the Pd-Pt-Ag compound PdPt₅Ag₂ (Immm, orthorhombic) ([001] axis strained uniaxially by +1.6%) was studied in r2SCAN+SOC, where its DOS within ~0.2 eV of EF equals 0.856 states/eV per atom. the indium molybdenum oxide InMoO₄ (C2/c, monoclinic) was studied in r2SCAN+U, where its Néel temperature equals 38 K, its mean-field transition temperature TMF equals 81 K, its Curie-Weiss temperature θCW equals -89 K, its magnon bandwidth W equals 42 meV, its maximum magnon velocity v_max equals 16 km s⁻¹ and its lowest magnon velocity equals 7.3 km s⁻¹. Within r2SCAN, the Sr-Au compound Sr₃Au₈ (Immm, orthorhombic) is found to have a n(Au 5d) per atom summed over filled states of 9.8 and a mean energy of the filled gold 5d states measured from the Fermi level of -4.31 eV. C12H14O4S (P21) was studied in r2SCAN+rVV10, where its average net Bader charge per C atom equals 0.18 e, its average net Bader charge per H atom equals 0.10 e, its average net Bader charge per O atom equals -1.22 e and its average net Bader charge per S atom equals 1.32 e. Na3LiU3S8 (R-3m) was studied in r2SCAN, where its atomic volume equals 24.0 A^3/atom. the potassium thallium telluride KTlTe (Pnma, orthorhombic) was studied in r2SCAN+rVV10, where its EFG Vzz (Te) equals 8.58 ×10²¹ V/m² and its Te quadrupolar asymmetry parameter ηQ equals 0.95. Within r2SCAN, a random alloy of V₀.₅Ti₁.₅GeC (P6₃/mmc, hexagonal) is found to have an average titanium–carbon nearest-neighbour (NN) separation of 2.12 angstrom and an average vanadium–carbon nearest-neighbour (NN) separation of 2.05 angstrom. ordered PtS₀.₇₅Se₁.₂₅ (P3m1, trigonal) was studied in rVV10, where its ΔHf equals -0.39 eV atom⁻¹. Ag2BeSiSe4 (I-4) was studied in HSE06, where its magnetic moment per atom equals 0.00 Bohr magnetons per atom. the La-Pt-Zn-In compound La₂PtZnIn (P2₁/m, monoclinic) was studied in r2SCAN, where its width of the photon-energy range with hyperbolic dispersion equals 0.00 eV and its average interband ε₂ between 800 and 2500 nm equals 39. Within PBEsol, MgCdSi2Sb3As (P1) is found to have a ΔHf of -0.01 eV atom⁻¹. Within HSE12s, the silver bismuth fluoride AgBiF₄ (I4₁/amd, tetragonal) (remark: without LO-TO splitting) is found to have a top zone-centre optical mode of 429 cm-1. LaPdSi (I41md) was studied in MACE-MPA-0 (machine-learned potential) (remark: without LO-TO splitting), where its top zone-centre optical mode equals 270 cm-1. Within PBEsol, the Y-Ni compound Y₅Ni₂ (C2/c, monoclinic) is found to have a shear modulus μ of 19 GPa and a modulus of elasticity in tension of 52 GPa. The (010) surface plane of Ta-W compound TaW (Cmmm, orthorhombic) (outermost layer TaW, subsurface TaW) was studied in r2SCAN, where its outward displacement of the outermost Ta atoms relative to the slab centre equals 0.01 angstrom and its outward displacement of the outermost W atoms relative to the slab centre equals -0.16 angstrom. Within r2SCAN+rVV10, orthorhombic SrSn (001) on top of trigonal HfS₂ (0001) (remark: this method failed a lab check: work of separation) is found to have an ideal work of separation (W_sep) of 0.68 J/m^2. the Ca-Cu-Au compound CaCu₂Au₁₀ (Fmmm, orthorhombic) was studied in r2SCAN, where its average interband ε₂ between 800 and 2500 nm equals 43. Within r2SCAN, the Fe-Cu-Ga compound Fe₂CuGa (I4/mmm, tetragonal) is found to have a mean Fe Bader volume of 11.7 Å^3, a mean Cu Bader volume of 12.3 Å^3 and a mean Ga Bader volume of 13.0 Å^3. LaSiO₃F (P6̄2c, hexagonal) (T/K = 300) was studied in r2SCAN, where its phonon frequency below which 50% of the heat is carried for a grain size of 100 nm equals 61 cm-1 and its phonon frequency below which 90% of the heat is carried for a grain size of 100 nm equals 293 cm-1. Within r2SCAN, CuCN2 (Cmcm) is found to have a ΔHf of 0.29 eV atom⁻¹. Within r2SCAN, the rubidium platinum fluoride Rb₂PtF₆ (P3̄m1, trigonal) (remark: without LO-TO splitting) is found to have a top zone-centre optical mode of 586 cm-1. The P 2p3/2 core level of Sr₅(PO₄)₃F (P6₃/m, hexagonal) was studied in HSE06, where its binding energy relative to the valence band maximum equals 129.67 eV. Rb3Hg2NiCl9 (P-3m1) was studied in r2SCAN+U+rVV10, where its ΔHf equals -1.42 eV atom⁻¹. Within r2SCAN+rVV10 with HSE06 band edges, trigonal MgAl₂C₂ (0001)/hexagonal ZnO (0001)B, coincidence cell 3 is found to have a valence band lineup (film measured from the substrate) of 2.16 eV and a conduction band lineup (film measured from the substrate) of 2.17 eV.